At the Tersoff (force field) level, SiO2 in Ima2 shows a cell volume (Z = 8) of 450.4 Å³ and a volume per atom of 18.77 Å³. At the vdW-DF2 level, Sc2In2S in R-3m shows a cell volume (hexagonal axes) of 371.0 Å³ and a number of atoms in the cell of 15. At the GGA-PBEsol level, cubic AlNiCo2 in Fm-3m shows a cell volume (16 atoms) of 174.1 Å³. According to r²SCAN, FePd3Sb8 in R-3 has a cell volume (hexagonal axes, Z = 3) of 824.4 Å³. According to r²SCAN, tetragonal AlAuW2 in I4/mmm has a cell volume of 126.4 Å³ and a number of atoms in the cell of 8. At the r²SCAN level, Y3Ge7 in Cmmm shows a cell volume of 413.8 Å³ and a number of formula units Z of 2. At the SevenNet-l3i5 (machine-learned potential) level, tetragonal ZnCaN in P4_2/mmc shows a cell volume of 97.82 Å³ and a number of formula units Z of 2. At the rev-vdW-DF2 level, monoclinic Ge2Sb2Te5 (GST225) in Cm shows a cell volume of 578.9 Å³, a number of formula units Z of 2 and a volume per atom of 32.16 Å³. According to PET-OMAD-S (machine-learned potential), monoclinic Bi2NbTa in Cm has a cell volume of 358.6 Å³ and a number of formula units Z of 4. At the PET-MAD-S 1.6 (machine-learned potential) level, cubic TaGaBa2O6 in Fm-3m shows a cell volume (40 atoms) of 524.5 Å³ and a volume per atom of 13.11 Å³. At the r²SCAN level, rhombohedral HgBa2SbO6 in R-3 shows a cell volume (hexagonal axes) of 447.9 Å³, a number of atoms in the cell of 30 and a volume per atom of 14.93 Å³. At the r2SCAN+U level, monoclinic Mo4LiO8 in P2 shows a cell volume of 143.1 Å³ and a number of formula units Z of 1. At the GGA-PBEsol level, InAlAsSb in P3m1 shows a cell volume (4 atoms) of 114.7 Å³. At the r2SCAN+rVV10 level, orthorhombic CrSr3P3 in Cmce shows a cell volume (Z = 8) of 1480 Å³ and a volume per atom of 26.42 Å³. According to vdW-DF2, orthorhombic C2H3P in Cmc2_1 has a cell volume (Z = 4) of 342.4 Å³. According to r²SCAN, orthorhombic NbP3 in Pnma has a cell volume of 261.9 Å³, a number of atoms in the cell of 16 and a volume per atom of 16.37 Å³.